First-principles data

When Na2MgSc2Te5 in P3m1, no. 156 is calculated with r²SCAN+rVV10, the unit-cell volume is 293.7 Å³ and the number of formula units Z is 1.
When CaIrO3-type iron sesquioxide is calculated with DFT (PBEsol) (remark: doubtful), the unit-cell volume (Z = 4) is 171.7 Å³.
We ran MACE-MPA-0 (machine-learned potential) on Mn3FeNi12 in Im-3m, no. 229 and found that its unit-cell volume is 363.7 Å³ and its number of atoms in the cell is 32.
When GeSn2Se2Te in P3m1 is calculated with DFT (r2SCAN), the unit-cell volume is 169.3 Å³ and the number of formula units Z is 1.
When LISe in R-3m, no. 166 is calculated with hybrid DFT (HSE06), the unit-cell volume (hexagonal axes) is 257.8 Å³, the number of atoms in the cell is 12 and the volume per atom is 21.48 Å³.
When VSnS2Te2 in P3m1, no. 156 is calculated with DFT (LDA) (remark: doubtful), the unit-cell volume (Z = 1) is 136.5 Å³.
We ran DFT (r2SCAN) on TaMoCN in P-6m2, no. 187 and found that its unit-cell volume is 86.07 Å³, its number of atoms in the cell is 8 and its volume per atom is 10.76 Å³.
We ran MS2 on MgZrTe2 in P6_3/mmc, no. 194 and found that its unit-cell volume (8 atoms) is 198.1 Å³.
When Ac3Ni4Si4 in I4/mmm, no. 139 is calculated with r²SCAN+rVV10, the unit-cell volume is 457.6 Å³ and the number of formula units Z is 2.
When Laves phase Ti2Ni3Si is calculated with DFT (r2SCAN), the unit-cell volume is 148.6 Å³, the number of formula units Z is 2 and the volume per atom is 12.38 Å³.
When Sr2CuGa in R3m, no. 160 is calculated with DFT (r2SCAN), the unit-cell volume (hexagonal axes) is 403.4 Å³ and the number of atoms in the cell is 12.
We ran PBE+D3(BJ) on SnSiS4 in P3m1 and found that its unit-cell volume is 120.8 Å³ and its number of atoms in the cell is 6.